Calculated properties

| Compound | Space group | Theory | Vibrational entropy at 298 K by r2SCAN+U [J/(mol K)] | Lowest phonon among the waves that double the cell (negative if imaginary) by r2SCAN+U [cm⁻¹] | Ratio of the lowest phonon gap's upper edge to its lower (1 if there is no gap) by r2SCAN+U | Highest phonon at Γ without the LO shift by r2SCAN+U [cm⁻¹] | Most imaginary phonon (negative, or 0 if there is none) by r2SCAN+U [cm⁻¹] | Lowest optical phonon at Γ (negative if imaginary) by r2SCAN+U [cm⁻¹] |
|---|---|---|---|---|---|---|---|---|
| NiSnF6 | R-3 | harmonic phonons (r2SCAN+U, with PBE+U's Born charges) | 186.4 | 67 | 1.26 | 618 | 0 | 134 |